DFT results

| crystal | symmetry | system | method | remark | result |
|---|---|---|---|---|---|
| Ag2HgGeSSe3 | Cm | +0.5% biaxial strain in the (001) plane | r2SCAN | - | computed smallest valence-to-conduction band gap at the same k-point 0.198 eV |
| stillwellite-type barium borophosphate | - | O vacancy (V_O), 3b position, (x, y, z) = (0.96, 0, 1/6), synthesis conditions most conducive to this defect | r2SCAN with HSE06 band edges | further charges may be stable | defect formation energy at the valence band maximum (q = +2) -4.42 eV; defect formation energy at the valence band maximum (q = +1) -0.33 eV; defect formation energy at the valence band maximum (q = 0) 2.77 eV |